Computed values

Q: What does PBEsol+DMFT at 600 K with a fixed double counting, paramagnetic give for In2Ti2VS6 (indium titanium vanadium sulfide) (P-31m, trigonal) (double counting: fixed, bands: pbesol, kelvin: 600)?
A: The DMFT bandgap E_g in the PM phase is 0.0 eV, the DMFT long-time local moment along one axis in the paramagnetic state, maximum over sites is 2.35 μB and the largest DMFT instantaneous local moment m_inst along the spin quantisation axis is 2.69 μB.

Task: estimate the PBEsol+DMFT at 600 K with a fixed double counting, paramagnetic result for intermetallic Co6RhPt (Fm-3m, cubic) (double counting: fixed, bands: pbesol, kelvin: 600).
Answer: DMFT bandgap E_g in the PM phase 0.0 eV, correlation-induced mass enhancement calculated with DMFT 2.35, DMFT Sommerfeld coefficient C_el/T per formula unit 124.7 mJ/(mol K²), DMFT long-time local moment along one axis in the paramagnetic state, maximum over sites 0.93 μB and largest DMFT instantaneous local moment m_inst along the spin quantisation axis 1.69 μB

Q: What does PBEsol+DMFT at 600 K with a fixed double counting, paramagnetic give for Cr2FeP3 (chromium iron phosphide) (Pnma, orthorhombic) (double counting: fixed, bands: pbesol, kelvin: 600)?
A: The DMFT bandgap E_g in the PM phase is 0.0 eV, the correlation-induced mass enhancement calculated with DMFT is 1.52, the DMFT Sommerfeld coefficient C_el/T per formula unit is 17.5 mJ/(mol K²), the DMFT long-time local moment along one axis in the paramagnetic state, maximum over sites is 0.47 μB and the largest DMFT instantaneous local moment m_inst along the spin quantisation axis is 1.98 μB.

Task: estimate the PBEsol+DMFT at 600 K with a fixed double counting, paramagnetic result for intermetallic NiPd2Cu (Fm-3m, cubic) (double counting: fixed, bands: pbesol, kelvin: 600).
Answer: DMFT bandgap E_g in the PM phase 0.0 eV, DMFT long-time local moment along one axis in the paramagnetic state, maximum over sites 0.83 μB and largest DMFT instantaneous local moment m_inst along the spin quantisation axis 1.07 μB